Computed values

HgSe<sub>3</sub>Zn<sub>2</sub> in Cc
functional: HSE06 + SOC
undoped electrical conductivity over relaxation time along the best-conducting direction at 900 K: 0.0014 ×10¹⁸ per Ω m s
intrinsic conductivity per relaxation time σ/τ at 900 K along the second most conductive axis: 0.0013 ×10¹⁸ per Ω m s
electrical conductivity divided by relaxation time (undoped, third-best conducting axis, 900 K): 0.0013 ×10¹⁸ per Ω m s

AlGa<sub>3</sub>Sr<sub>2</sub> in P-6m2
functional: r²SCAN+SOC
remark: doubtful
DOS within ~0.2 eV of E<sub>F</sub>: 0.380 states/eV per atom